Simulation summary

Zr3RhPt2ZnIn2 [Amm2] by DFT (r2SCAN) -> indium electric field gradient (Vzz) 5.83 ×10²¹ V/m², electric field gradient asymmetry η at the indium nucleus 0.66, unsigned quadrupole coupling constant (QCC) of In 109 MHz, In NQR frequency ν_NQR (highest line) 17.5 MHz
Na6Si2Se7 [C2/c] by DFT (r2SCAN) -> net magnetic moment μ 0.0 μB per atom
Ca2Rh2Cu [Immm] by DFT (r2SCAN) -> second-order elastic constant C11 143 GPa, second-order elastic constant C12 91.5 GPa, second-order elastic constant C13 32.0 GPa, second-order elastic constant C22 181 GPa, second-order elastic constant C23 52.4 GPa, second-order elastic constant C33 118 GPa
Li2HgGeS2Se2 [Fmm2], on the lattice of Li2HgSiS2Se2 by hybrid DFT (HSE06) -> bulk modulus K 44 GPa